Simulation summary

With DFT-r2SCAN, we obtain for CaNi2Zn9 (P6/mmm) a heat of formation of -0.14 eV/atom.
Calculations on Y3SbO7 (Cmcm, orthorhombic) with DFT-r2SCAN yield a heat of formation of -3.25 eV/atom.
With optB88-vdW, we obtain for Mg5TeSe4 (Immm) (remark: doubtful: it includes the strain energy of another functional's geometry) a heat of formation of -1.24 eV/atom.
Calculations on La2InGa3 (Fmmm, orthorhombic) with DFT-r2SCAN yield a heat of formation of -0.76 eV/atom.
Calculations on Ca(BF4)2 (C2/c) with DFT-r2SCAN yield a heat of formation of -3.43 eV/atom.
Calculations on Al2InB2As5 (Cm, monoclinic) with DFT (LDA) yield a heat of formation of -0.08 eV/atom.
With r2SCAN+rVV10, we obtain for Y6AlSe4 (Cmcm, orthorhombic) a heat of formation of -1.59 eV/atom.
With DFT-r2SCAN, we obtain for ScZrNi2 (Amm2, orthorhombic) a heat of formation of -0.45 eV/atom.
With optB88-vdW, we obtain for monoclinic HfO2 (P21/c) a heat of formation of -3.80 eV/atom. When it is measured, the formation enthalpy is -1144.7 kJ/mol, or -3.9547 eV/atom (monoclinic, 298 K).
With r2SCAN+rVV10, we obtain for RbLiCdS2 (C2/m) a heat of formation of -1.22 eV/atom.
With LAK, we obtain for rock-salt YbS (Fm-3m) a heat of formation of -2.37 eV/atom. Measurements on YbS (Fm-3m) find a formation enthalpy of -97.9 kcal/mol (298 K).
With DFT-r2SCAN, we obtain for NbCo3Al2 (P4/mmm) a heat of formation of -0.38 eV/atom.
Calculations on RbTiI3 (C2/m, monoclinic) with r2SCAN+U+rVV10 yield a heat of formation of -1.29 eV/atom.
Calculations on Sr2ZnNBi (P21/m) with PET-MAD-S 1.6+D3(BJ) (machine-learned potential) yield a heat of formation of -0.89 eV/atom.
With DFT-r2SCAN, we obtain for ScCo3Si2 (P6/mmm, hexagonal) a heat of formation of -0.57 eV/atom.
With DFT-r2SCAN, we obtain for MgBeZn2S4 (P3m1, trigonal) a heat of formation of -1.16 eV/atom.
Calculations on hexagonal CrH (P63/mmc) with optB88-vdW yield a heat of formation of 0.02 eV/atom. Measurements on CrH (P63/mmc) find a formation enthalpy of -6 kJ/mol (298 to 423 K).
With r2SCAN+rVV10, we obtain for C24H24CuN6O14S2 (P-1) a heat of formation of -0.45 eV/atom.
With DFT-r2SCAN, we obtain for Cs4CdAs2 (R-3m) a heat of formation of -0.56 eV/atom.
Calculations on Y4Al2O (I4/mmm, tetragonal) with DFT (LDA) yield a heat of formation of -1.15 eV/atom.
With DFT-PBEsol, we obtain for Cu5InGe (P4/mmm) a heat of formation of 0.07 eV/atom.
Calculations on LaRuRh2B (P4/mmm, tetragonal) with DFT-HSE06 (remark: doubtful: it includes the strain energy of another functional's geometry) yield a heat of formation of -0.66 eV/atom.
With DFT-PBEsol, we obtain for V6NiPt (Pm-3) a heat of formation of -0.31 eV/atom.
With DFT-HSE06, we obtain for VPd2Cu (P4/mmm, tetragonal) a heat of formation of -0.23 eV/atom.